Calculated properties

Crystal & Method & Remark & Result \\
\hline
InGaSb$_{2}$(112) [P$\bar{4}$m2] [zincblende (110)] on a CdZnTe$_{2}$(100) [P$\bar{4}$m2] [zincblende (110)] substrate, fit 3 & r2SCAN+rVV10 & - & reversible work per unit area to separate the interface into two free surfaces 0.96 J/m²; shortest cross-interface distance d$_{min}$ 2.61 Å; dipole at the interface -0.15 eV \\
Ta-ended CuAl2-type Ta$_{2}$B(001)/Ti(0001) interface & r2SCAN+rVV10 & - & reversible work per unit area to separate the interface into two free surfaces 4.60 J/m²; effective work of adhesion min(W$_{sep}$, 2γ_metal) 4.60 J/m²; θ$_{c}$ 24 deg; interface distance d$_{int}$ 2.39 Å \\
Pt(111) [Fm$\bar{3}$m] on an InSe(0001) [P$\bar{6}$m2] substrate & r2SCAN+rVV10 & this method failed a lab check: work of separation & work per unit area to separate the interface into two free surfaces 0.863 J/m² \\
ζ-Fe2N-type Mo$_{2}$C(111)/Ba(110) interface & r2SCAN+rVV10 & - & reversible work per unit area to separate the interface into two free surfaces 1.95 J/m²; effective work of adhesion min(W$_{sep}$, 2γ_metal) 0.80 J/m²; θ$_{c}$ 0 deg; interface distance d$_{int}$ 1.82 Å \\
K$_{2}$PdCl$_{6}$(111) [Fm$\bar{3}$m] on a MoTe$_{2}$(0001) [P6$_{3}$/mmc] substrate & r2SCAN+rVV10 & - & work per unit area to separate the interface into two free surfaces 0.29 J/m²; shortest film–substrate distance 3.71 Å; interfacial dipole energy 0.98 eV \\
Sc$_{3}$InN(100) [Pm$\bar{3}$m] on a CaAgAs(10$\bar{1}$0) [P$\bar{6}$2m] substrate & r2SCAN+rVV10 & this method failed a lab check: work of separation & work per unit area to separate the interface into two free surfaces 2.38 J/m² \\
I4/mmm Mn2Au(001) on Pmn21 Ag3PS4(100), fit 2 & r2SCAN+rVV10 & this method failed a lab check: work of separation & work per unit area to separate the interface into two free surfaces 2.73 J/m² \\
MgS(100) [Fm$\bar{3}$m] on an AlInP$_{2}$(001) [P$\bar{4}$m2] [zincblende (100)] substrate & r2SCAN+rVV10 & - & work per unit area to separate the interface into two free surfaces 0.489 J/m²; shortest film–substrate distance 2.63 Å; interfacial dipole energy -0.528 eV \\
Im-3m Ta(100) on I4/mcm Fe2B(001) & r2SCAN+rVV10 & - & work per unit area to separate the interface into two free surfaces 4.87 J/m²; shortest film–substrate distance 2.14 Å; Φ(film) − Φ(substrate) -1.32 eV \\
GdGaO$_{3}$(001) [Pnma] on a SrTiO$_{3}$(110) [Pm$\bar{3}$m] substrate & r2SCAN+rVV10 & - & work per unit area to separate the interface into two free surfaces 3.15 J/m²; shortest film–substrate distance 1.91 Å; interfacial dipole energy 0.132 eV \\
Ti$_{5}$Si$_{3}$(10$\bar{1}$0) [P6$_{3}$/mcm] on a Cu(110) [Fm$\bar{3}$m] substrate, fit 3 & r2SCAN+rVV10 & - & work per unit area to separate the interface into two free surfaces 3.89 J/m²; shortest film–substrate distance 2.29 Å; Φ(film) − Φ(substrate) -0.504 eV \\
SiC(100) [F$\bar{4}$3m] on a Ba$_{2}$PdF$_{6}$(100) [Cmce] substrate & r2SCAN+rVV10 & - & work per unit area to separate the interface into two free surfaces 2.76 J/m²; shortest film–substrate distance 1.80 Å; interfacial dipole energy 1.94 eV \\
Ibam SiSe2(110) on F-43m ZnS(110) & r2SCAN+rVV10 & - & work per unit area to separate the interface into two free surfaces 0.27 J/m²; shortest film–substrate distance 2.79 Å; interfacial dipole energy -0.56 eV \\
Pm-3m YAg(100) on Pm-3m PbTiO3(100) & r2SCAN+rVV10 & this method failed a lab check: work of separation & work per unit area to separate the interface into two free surfaces 3.47 J/m² \\
ZrO$_{2}$(001) [P4$_{2}$/nmc] on a BaGeF$_{6}$(10$\bar{1}$0) [R$\bar{3}$m] substrate & r2SCAN+rVV10 & - & work per unit area to separate the interface into two free surfaces 0.391 J/m²; shortest film–substrate distance 2.26 Å; interfacial dipole energy 0.904 eV \\
P-421c Pd4Se(001) on I-42d CaGeN2(110) & r2SCAN+rVV10 & this method failed a lab check: work of separation & work per unit area to separate the interface into two free surfaces 2.48 J/m² \\
TbTe(100) [Fm$\bar{3}$m] on an YNi$_{2}$(111) [Fd$\bar{3}$m] substrate & r2SCAN+rVV10 & - & work per unit area to separate the interface into two free surfaces 1.75 J/m²; shortest film–substrate distance 2.52 Å; Φ(film) − Φ(substrate) -0.191 eV \\
P-3m1 Ho2O2Se(0001) on P4/nmm CaHCl(001), fit 2 & r2SCAN+rVV10 & - & work per unit area to separate the interface into two free surfaces 0.266 J/m²; shortest film–substrate distance 3.12 Å; interfacial dipole energy 0.263 eV \\
Ni(111) on ZnTiO3(10−14) (ilmenite structure) & r2SCAN+rVV10 & this method failed a lab check: a work of adhesion's change between two substrates & reversible work per unit area to separate the interface into two free surfaces 1.56 J/m²; effective work of adhesion min(W$_{sep}$, 2γ_metal) 1.56 J/m²; θ$_{c}$ 112 deg \\
LiCl(100) [Fm$\bar{3}$m] on a FeSe$_{2}$(101) [Pnnm] substrate, fit 2 & r2SCAN+rVV10 & - & work per unit area to separate the interface into two free surfaces 0.238 J/m²; shortest film–substrate distance 3.14 Å; interfacial dipole energy -0.166 eV \\
AgCl(110) [Fm$\bar{3}$m] on a CaSnO$_{3}$(01$\bar{1}$2) [R$\bar{3}$] substrate, fit 4 & r2SCAN+rVV10 & - & work per unit area to separate the interface into two free surfaces 1.04 J/m²; shortest film–substrate distance 2.27 Å; interfacial dipole energy 1.18 eV \\
Y$_{2}$O$_{3}$(110) [Ia$\bar{3}$] on a SrAs(10$\bar{1}$0) [P$\bar{6}$2m] substrate & r2SCAN+rVV10 & - & work per unit area to separate the interface into two free surfaces 1.24 J/m²; shortest film–substrate distance 2.39 Å; interfacial dipole energy -0.92 eV \\
Ti$_{5}$Al$_{2}$C$_{3}$(0001) [R$\bar{3}$m] on a Rh(111) [Fm$\bar{3}$m] substrate & r2SCAN+rVV10 & - & work per unit area to separate the interface into two free surfaces 5.84 J/m²; shortest film–substrate distance 2.39 Å; Φ(film) − Φ(substrate) -0.45 eV \\
Si-ended A15-type V$_{3}$Si(111)/TiN(001) interface & r2SCAN+rVV10 & - & reversible work per unit area to separate the interface into two free surfaces 2.53 J/m²; effective work of adhesion min(W$_{sep}$, 2γ_metal) 2.53 J/m²; θ$_{c}$ 65 deg; interface distance d$_{int}$ 1.75 Å \\
bilayer La2PBr2 & r2SCAN+rVV10 & - & energy per unit area required to separate the layers 0.204 J/m²; shear stiffness K$_{s}$ 10.1 GPa/nm; vdW gap between facing atomic planes 3.05 Å \\
Fm-3m ZrB12(110) on Fd-3m Gd2Sn2O7(110) & r2SCAN+rVV10 & this method failed a lab check: work of separation & work per unit area to separate the interface into two free surfaces 1.85 J/m² \\
I-42d CaGeN2(001) on Fm-3m NaCl(100) & r2SCAN+rVV10 & - & work per unit area to separate the interface into two free surfaces 0.66 J/m²; shortest film–substrate distance 2.35 Å; interfacial dipole energy 0.50 eV \\
CaNb$_{2}$O$_{6}$(100) [Pbcn] on a ZnSe(110) [F$\bar{4}$3m] substrate & r2SCAN+rVV10 & - & work per unit area to separate the interface into two free surfaces 0.734 J/m²; shortest film–substrate distance 1.95 Å; interfacial dipole energy -3.41 eV \\
Re(10$\bar{1}$0) [P6$_{3}$/mmc] on a GeS(100) [Pnma] substrate & r2SCAN+rVV10 & this method failed a lab check: work of separation & work per unit area to separate the interface into two free surfaces 2.30 J/m² \\
Fm-3m HfN(100) on P63/mmc MoSe2(0001) & r2SCAN+rVV10 & this method failed a lab check: work of separation & work per unit area to separate the interface into two free surfaces 1.00 J/m² \\
SrCaSi(001) [Pnma] on a GaF$_{3}$(0001) [R$\bar{3}$c] substrate & r2SCAN+rVV10 & - & work per unit area to separate the interface into two free surfaces 2.83 J/m²; shortest film–substrate distance 2.27 Å; interfacial dipole energy -3.70 eV \\
Sn-ended 211 MAX-type Zr$_{2}$SnC(0001)/NiAl(110) interface & r2SCAN+rVV10 & - & reversible work per unit area to separate the interface into two free surfaces 2.28 J/m²; effective work of adhesion min(W$_{sep}$, 2γ_metal) 2.28 J/m²; θ$_{c}$ 82 deg; interface distance d$_{int}$ 2.40 Å \\